Computed values

Crystal	Space group	System	Theory	Remark	Formation energy for E_F in the middle of the band gap [eV]
Ho₃LiGe₂O₈F₂	C2/c	Mg_{Li} defect, under the most favorable growth conditions for the defect	r2SCAN with HSE06 band edges	-	-0.28
GaSr₂SiP	P2₁/m	Vac_{Sr} defect, 2e site, x = 0.18, y = 0.25, z = 0.4, in the growth limit that most favours the defect	r2SCAN+rVV10 with HSE06 band edges	further charges may be stable	2.96